First-principles data

Crystal, Symmetry, Theory, Remark, Result
orthorhombic lanthanum manganese iron oxide LaMnFeO5, "Pbam, No. 55", r2SCAN+U shifted to the HSE06 gap, -, computed absorption onset relative to the band gap 0.94 eV; energy at which direct absorption first reaches 10 per micrometre 3.62 eV; optical absorption coefficient for vertical transitions at a wavelength of 589 nm 0.00 per μm; ideal solar cell efficiency for a 0.5 μm thick absorber with direct absorption only 1.9 %
TlDyS2, R-3m, r2SCAN+rVV10 shifted to the HSE06 gap, 4f levels left out, computed absorption onset relative to the band gap 1.18 eV; energy at which direct absorption first reaches 10 per micrometre 3.70 eV; optical absorption coefficient for vertical transitions at a wavelength of 589 nm 0.00 per μm; ideal solar cell efficiency for a 0.5 μm thick absorber with direct absorption only 1.5 %
AgCrSe2, P63/mmc, r2SCAN shifted to the HSE06 gap, -, computed absorption onset relative to the band gap 0.62 eV; energy at which direct absorption first reaches 10 per micrometre 2.08 eV; optical absorption coefficient for vertical transitions at a wavelength of 589 nm 10 per μm; ideal solar cell efficiency for a 0.5 μm thick absorber with direct absorption only 15.4 %
trigonal Y2PoS2, "P-3m1, No. 164", r2SCAN shifted to the HSE06 gap with spin–orbit coupling, -, computed absorption onset relative to the band gap 0.66 eV; energy at which direct absorption first reaches 10 per micrometre 2.62 eV; optical absorption coefficient for vertical transitions at a wavelength of 589 nm 0.00 per μm; ideal solar cell efficiency for a 0.5 μm thick absorber with direct absorption only 11.7 %
monoclinic cesium iron telluride Cs7Fe4Te8, "Cc, No. 9", r2SCAN+rVV10 shifted to the HSE06 gap, -, computed absorption onset relative to the band gap 0.03 eV; energy at which direct absorption first reaches 10 per micrometre 1.98 eV; optical absorption coefficient for vertical transitions at a wavelength of 589 nm 11 per μm; ideal solar cell efficiency for a 0.5 μm thick absorber with direct absorption only 30.8 %
MgMnMo2N4, P2/c, r2SCAN shifted to the HSE06 gap, -, computed absorption onset relative to the band gap 0.45 eV; energy at which direct absorption first reaches 10 per micrometre 2.57 eV; optical absorption coefficient for vertical transitions at a wavelength of 589 nm 1.8 per μm; ideal solar cell efficiency for a 0.5 μm thick absorber with direct absorption only 17.0 %
Tl3YBi2Se6, C2/m, r2SCAN shifted to the HSE06 gap with spin–orbit coupling, -, computed absorption onset relative to the band gap 0.47 eV; energy at which direct absorption first reaches 10 per micrometre 1.61 eV; optical absorption coefficient for vertical transitions at a wavelength of 589 nm 36 per μm; ideal solar cell efficiency for a 0.5 μm thick absorber with direct absorption only 17.3 %
ZnInGaTe4, I-4, r2SCAN+rVV10 shifted to the HSE06 gap, -, computed absorption onset relative to the band gap 0.06 eV; energy at which direct absorption first reaches 10 per micrometre 2.62 eV; optical absorption coefficient for vertical transitions at a wavelength of 589 nm 2.5 per μm; ideal solar cell efficiency for a 0.5 μm thick absorber with direct absorption only 22.9 %
monoclinic calcium titanium vanadium oxide Ca2TiVO6, "C2/m, No. 12", r2SCAN+U shifted to the HSE06 gap, -, computed absorption onset relative to the band gap 0.24 eV; energy at which direct absorption first reaches 10 per micrometre 3.93 eV; optical absorption coefficient for vertical transitions at a wavelength of 589 nm 0.00 per μm; ideal solar cell efficiency for a 0.5 μm thick absorber with direct absorption only 10.3 %
tetragonal Cs2YbBrCl3, "I4mm, No. 107", r2SCAN shifted to the HSE06 gap with spin–orbit coupling, -, computed absorption onset relative to the band gap 0.27 eV; energy at which direct absorption first reaches 10 per micrometre 3.51 eV; optical absorption coefficient for vertical transitions at a wavelength of 589 nm 0.00 per μm; ideal solar cell efficiency for a 0.5 μm thick absorber with direct absorption only 9.9 %
rhombohedral CsAtCl6, "R-3m, No. 166", r2SCAN shifted to the HSE06 gap with spin–orbit coupling, -, computed absorption onset relative to the band gap 0.00 eV; energy at which direct absorption first reaches 10 per micrometre 2.31 eV; optical absorption coefficient for vertical transitions at a wavelength of 589 nm 2.0 per μm; ideal solar cell efficiency for a 0.5 μm thick absorber with direct absorption only 20.6 %
orthorhombic intermetallic Cs2NaBi, "Cmcm, No. 63", r2SCAN shifted to the HSE06 gap with spin–orbit coupling, -, computed absorption onset relative to the band gap 0.19 eV; energy at which direct absorption first reaches 10 per micrometre 1.44 eV; optical absorption coefficient for vertical transitions at a wavelength of 589 nm 35 per μm; ideal solar cell efficiency for a 0.5 μm thick absorber with direct absorption only 7.2 %
orthorhombic copper aluminum tin sulfide CuAlSnS4, "Imma, No. 74", r2SCAN shifted to the HSE06 gap, -, computed absorption onset relative to the band gap 0.10 eV; energy at which direct absorption first reaches 10 per micrometre 2.37 eV; optical absorption coefficient for vertical transitions at a wavelength of 589 nm 4.1 per μm; ideal solar cell efficiency for a 0.5 μm thick absorber with direct absorption only 28.1 %
monoclinic potassium lithium vanadium chloride KLiVCl6, "C2, No. 5", r2SCAN+U+rVV10 shifted to the HSE06 gap, -, computed absorption onset relative to the band gap 0.05 eV; energy at which direct absorption first reaches 10 per micrometre 3.07 eV; optical absorption coefficient for vertical transitions at a wavelength of 589 nm 0.00 per μm; ideal solar cell efficiency for a 0.5 μm thick absorber with direct absorption only 11.3 %
Bi4Te3Se3, Cm, r2SCAN+rVV10 shifted to the HSE06 gap, -, computed absorption onset relative to the band gap 0.44 eV; energy at which direct absorption first reaches 10 per micrometre 1.62 eV; optical absorption coefficient for vertical transitions at a wavelength of 589 nm 41 per μm; ideal solar cell efficiency for a 0.5 μm thick absorber with direct absorption only 16.4 %
trigonal Mn3Si2Te6, "P-31c, No. 163", r2SCAN+rVV10 shifted to the HSE06 gap, -, computed absorption onset relative to the band gap 0.72 eV; energy at which direct absorption first reaches 10 per micrometre 2.32 eV; optical absorption coefficient for vertical transitions at a wavelength of 589 nm 4.5 per μm; ideal solar cell efficiency for a 0.5 μm thick absorber with direct absorption only 14.8 %
tetragonal Sr2CaCu2O4Cl2, "I4/mmm, No. 139", r2SCAN shifted to the HSE06 gap, -, computed absorption onset relative to the band gap 0.93 eV; energy at which direct absorption first reaches 10 per micrometre 3.47 eV; optical absorption coefficient for vertical transitions at a wavelength of 589 nm 0.00 per μm; ideal solar cell efficiency for a 0.5 μm thick absorber with direct absorption only 1.0 %
rhombohedral lithium erbium tin sulfide Li3Er3SnS8, "R-3m, No. 166", r2SCAN shifted to the HSE06 gap, 4f levels left out, computed absorption onset relative to the band gap 0.15 eV; energy at which direct absorption first reaches 10 per micrometre 3.48 eV; optical absorption coefficient for vertical transitions at a wavelength of 589 nm 1.4 per μm; ideal solar cell efficiency for a 0.5 μm thick absorber with direct absorption only 20.4 %
monoclinic NbOIBr, "C2, No. 5", r2SCAN+rVV10 shifted to the HSE06 gap, -, computed absorption onset relative to the band gap 0.44 eV; energy at which direct absorption first reaches 10 per micrometre 2.98 eV; optical absorption coefficient for vertical transitions at a wavelength of 589 nm 2.3 per μm; ideal solar cell efficiency for a 0.5 μm thick absorber with direct absorption only 16.5 %
orthorhombic sodium iridium oxide Na3IrO4, "Cmmm, No. 65", r2SCAN shifted to the HSE06 gap, -, computed absorption onset relative to the band gap 0.21 eV; energy at which direct absorption first reaches 10 per micrometre 2.67 eV; optical absorption coefficient for vertical transitions at a wavelength of 589 nm 0.00 per μm; ideal solar cell efficiency for a 0.5 μm thick absorber with direct absorption only 10.8 %
MnSn5Se6, C2/m, r2SCAN+rVV10 shifted to the HSE06 gap, -, computed absorption onset relative to the band gap 0.27 eV; energy at which direct absorption first reaches 10 per micrometre 1.27 eV; optical absorption coefficient for vertical transitions at a wavelength of 589 nm 68 per μm; ideal solar cell efficiency for a 0.5 μm thick absorber with direct absorption only 8.7 %
monoclinic potassium calcium cerium telluride K2CaCeTe4, "P2/m, No. 10", r2SCAN+rVV10 shifted to the HSE06 gap, -, computed absorption onset relative to the band gap 0.49 eV; energy at which direct absorption first reaches 10 per micrometre 2.02 eV; optical absorption coefficient for vertical transitions at a wavelength of 589 nm 13 per μm; ideal solar cell efficiency for a 0.5 μm thick absorber with direct absorption only 19.4 %
orthorhombic strontium europium hafnium oxide SrEuHf2O6, "Cmmm, No. 65", r2SCAN shifted to the HSE06 gap, -, computed absorption onset relative to the band gap 0.14 eV; energy at which direct absorption first reaches 10 per micrometre 7.03 eV; optical absorption coefficient for vertical transitions at a wavelength of 589 nm 0.00 per μm; ideal solar cell efficiency for a 0.5 μm thick absorber with direct absorption only 13.2 %
monoclinic AgPbSbS3, "P21/c, No. 14", r2SCAN shifted to the HSE06 gap with spin–orbit coupling, -, computed absorption onset relative to the band gap 0.19 eV; energy at which direct absorption first reaches 10 per micrometre 1.80 eV; optical absorption coefficient for vertical transitions at a wavelength of 589 nm 19 per μm; ideal solar cell efficiency for a 0.5 μm thick absorber with direct absorption only 26.4 %
monoclinic strontium tin selenide Sr2SnSe4, "P21/c, No. 14", r2SCAN+rVV10 shifted to the HSE06 gap, -, computed absorption onset relative to the band gap 0.23 eV; energy at which direct absorption first reaches 10 per micrometre 2.61 eV; optical absorption coefficient for vertical transitions at a wavelength of 589 nm 0.73 per μm; ideal solar cell efficiency for a 0.5 μm thick absorber with direct absorption only 19.1 %
monoclinic sodium tungsten chloride Na2WCl6, "P21/c, No. 14", r2SCAN+U+rVV10 shifted to the HSE06 gap, -, computed absorption onset relative to the band gap 0.28 eV; energy at which direct absorption first reaches 10 per micrometre 2.86 eV; optical absorption coefficient for vertical transitions at a wavelength of 589 nm 0.00 per μm; ideal solar cell efficiency for a 0.5 μm thick absorber with direct absorption only 10.7 %
MgMo2O2(PO4)2, P-1, r2SCAN+U shifted to the HSE06 gap, -, computed absorption onset relative to the band gap 0.41 eV; energy at which direct absorption first reaches 10 per micrometre 1.94 eV; ideal solar cell efficiency for a 0.5 μm thick absorber with direct absorption only 17.1 %
TcIBr3, Cc, r2SCAN+rVV10 shifted to the HSE06 gap, -, computed absorption onset relative to the band gap 0.04 eV; energy at which direct absorption first reaches 10 per micrometre 1.96 eV; optical absorption coefficient for vertical transitions at a wavelength of 589 nm 15 per μm; ideal solar cell efficiency for a 0.5 μm thick absorber with direct absorption only 25.3 %
monoclinic TlSmP2Se6, "P21, No. 4", r2SCAN+rVV10 shifted to the HSE06 gap, 4f levels left out, computed absorption onset relative to the band gap 0.31 eV; energy at which direct absorption first reaches 10 per micrometre 2.84 eV; optical absorption coefficient for vertical transitions at a wavelength of 589 nm 0.00 per μm; ideal solar cell efficiency for a 0.5 μm thick absorber with direct absorption only 12.2 %
trigonal intermetallic SrMg5Bi4, "P-3m1, No. 164", r2SCAN+rVV10 shifted to the HSE06 gap, -, computed absorption onset relative to the band gap 0.32 eV; energy at which direct absorption first reaches 10 per micrometre 1.81 eV; optical absorption coefficient for vertical transitions at a wavelength of 589 nm 16 per μm; ideal solar cell efficiency for a 0.5 μm thick absorber with direct absorption only 14.8 %
rhombohedral calcium bismuth gallium oxide CaBiGa2O6, "R3, No. 146", r2SCAN shifted to the HSE06 gap, -, computed absorption onset relative to the band gap 0.35 eV; energy at which direct absorption first reaches 10 per micrometre 1.42 eV; optical absorption coefficient for vertical transitions at a wavelength of 589 nm 1.0 per μm; ideal solar cell efficiency for a 0.5 μm thick absorber with direct absorption only 17.7 %
Ba3Nb2VO9, P-3m1, r2SCAN+U shifted to the HSE06 gap, -, computed absorption onset relative to the band gap 0.40 eV; energy at which direct absorption first reaches 10 per micrometre 1.91 eV; optical absorption coefficient for vertical transitions at a wavelength of 589 nm 56 per μm; ideal solar cell efficiency for a 0.5 μm thick absorber with direct absorption only 20.1 %